* C10H6As4Se4 in Fmmm, no. 69: r2SCAN+D3(BJ)-ATM unit cell volume 1684 Å³, number of formula units Z 4
* ZnCdTa2O7 in Imma, no. 74: r²SCAN conventional cell volume (44 atoms) 543.8 Å³
* MoNi2 in Cmcm: HISS+SOC unit cell volume (12 atoms) 140.6 Å³
* LaNiSbH2 in P6_3/mmc, no. 194: r²SCAN unit cell volume (10 atoms) 146.8 Å³
* CsNaGa2Te4 in I422: HSEsol unit cell volume 521.0 Å³, number of formula units Z 2
* Sr3BP3 in P63/m: HSE unit-cell volume (14 atoms) 380.8 Å³
* V2ON in R-3m, no. 166: GGA-PBE cell volume (hexagonal axes, 12 atoms) 111.6 Å³
* Na2SnGeCl6 in R3, no. 146: mBEEF cell volume V (hexagonal axes) 927.4 Å³, number of atoms in the cell 30, volume per atom 30.91 Å³
* AlN: GGA-PBEsol volume of the conventional unit cell 41.85 Å³, number of atoms in the cell 4, volume per atom 10.46 Å³
* RuIr7 in Fm-3m, no. 225: MS2 cell volume (Z = 4) 443.3 Å³
* K5AuO2Te in P4/mmm, no. 123: GGA-PBEsol conventional cell volume (Z = 1) 262.0 Å³
* Au3Bi3In2Sn in P3m1, no. 156: GGA-PBE unit cell volume 246.7 Å³, number of formula units Z 1, volume per atom 27.42 Å³
* CuInS2 in P3m1: DFT-LDA volume of the unit cell 81.78 Å³, number of formula units Z 1, volume per atom 20.44 Å³
* SiGe9 in I-4m2, no. 119: PET-OMAD-S (machine-learned potential) volume of the unit cell 449.2 Å³, number of atoms in the cell 20
* InSbS3 in Cmc21: HSE06+D3(BJ) unit cell volume 450.8 Å³, number of formula units Z 4
* MgZn3O4 in P3m1, no. 156: PET-OMAD-S (machine-learned potential) conventional cell volume 94.70 Å³, number of atoms in the cell 8